compound & space group & case & theory & remark & result \\
\hline
Al (111) [Fm-3m] on BiNbO4 (100) [Pnna], fit 2 & - & - & r²SCAN+rVV10 & - & shortest nearest-neighbor distance across the interface 1.78 Å \\
tetragonal Ti2VAuN & #123 & - & r2SCAN meta-GGA & - & modulus of the vanadium nuclear quadrupole coupling e²Qq/h 9.00 MHz; highest nuclear quadrupole resonance frequency of vanadium 1.93 MHz; principal EFG component Vzz at the N site -0.06 ×10²¹ V/m²; electric field gradient asymmetry η at the nitrogen nucleus 0.00; modulus of the nitrogen nuclear quadrupole coupling e²Qq/h 0.029 MHz; highest nuclear quadrupole resonance frequency of nitrogen 0.022 MHz \\
orthorhombic CsAsSe2 & #61 & native Se interstitial (Se_{i}), at the chemical potential limit most favorable to the defect & r²SCAN+rVV10 with HSE06 band edges & further charges may be stable & formation energy in the 0 charge state with the Fermi level at the valence band maximum 0.79 eV; formation energy in the -2 charge state with the Fermi level at the valence band maximum 3.54 eV \\
orthorhombic VB4O7 & #63 & at a temperature of 300 K & r²SCAN+U & - & lattice thermal conductivity κL of an individual 100 nm crystallite along the a axis 14 W m-1 K-1; intragranular κ_lat along the b axis (grain size 100 nm) 12 W m-1 K-1; grain-interior phonon thermal conductivity parallel to c at 100 nm grain size 18 W m-1 K-1 \\
cubic Co4Pd12S7 & #217 & - & r2SCAN meta-GGA & - & mean atomic volume 15.1 A^3/atom \\
RuO2 (101) [P42/mnm] on Ru (10-10) [P63/mmc], fit 2 & - & - & r²SCAN+rVV10 & - & work per unit area to separate the interface into two free surfaces 3.47 J/m²; shortest nearest-neighbor distance across the interface 2.09 Å; ΔΦ (film relative to the substrate) 0.598 eV \\
monoclinic Hf2VNi2Pd2As4 & #6 & - & r2SCAN meta-GGA & - & ⟨V_Bader⟩(Hf) 13.3 Å3; ⟨V_Bader⟩(V) 11.2 Å3; ⟨V_Bader⟩(Ni) 12.4 Å3; ⟨V_Bader⟩(Pd) 18.1 Å3; ⟨V_Bader⟩(As) 20.1 Å3 \\
orthorhombic BiCuS3 & #62 & - & r2SCAN meta-GGA & - & occupied S 3p band centre relative to the VBM -4.35 eV \\
monoclinic Sr4Rh2Ga3 & #12 & - & r2SCAN meta-GGA & - & PDOS(EF) of strontium 4d orbitals per eV per atom of Sr 0.49; PDOS(EF) of rhodium 4d orbitals per eV per atom of Rh 0.40; PDOS(EF) of gallium 4s orbitals per eV per atom of Ga 0.039; PDOS(EF) of gallium 4p orbitals per eV per atom of Ga 0.44 \\
Ho3Ag3Ga8 & Immm & - & r2SCAN meta-GGA & - & interband imaginary permittivity ε″ at 3 eV 21; interband imaginary permittivity ε″ at 5 eV 6.4 \\
triclinic C4H10N16O8 & #2 & - & r²SCAN+rVV10 & - & C11 38.2 GPa; C12 9.3 GPa; C13 18.4 GPa; C22 30.6 GPa; C23 10.7 GPa; C33 90.3 GPa \\
tetragonal SrLaPd5Ge2 & #123 & - & r2SCAN meta-GGA & - & reflectivity (450 nm) 41 %; reflectivity (550 nm) 49 %; reflectivity (633 nm) 55 %; reflectivity (650 nm) 56 % \\